KRuIrO6 (space group P312) by r²SCAN -> energy above hull 33 meV/atom, cohesive energy 4.58 eV/atom, density 5.19 g/cm³, formation energy with spin-orbit coupling -1.112 eV/atom
SnZn₂ (space group Cmcm) by r²SCAN -> resistivity times mean free path along worst axis 10.9 ×10⁻¹⁶ Ω m²
Na2MnSnI6 (space group R3) by r2SCAN+U+rVV10 -> electron effective mass 1.50 electron masses
TiVN2 (space group C2/m), +1.5% uniaxial strain along [001] by r²SCAN -> density of states within about 0.2 eV of the Fermi level 0.326 states/eV per atom, energy relative to the unstrained cell 2.483 meV/atom, uniaxial stress, positive in tension 6.031 GPa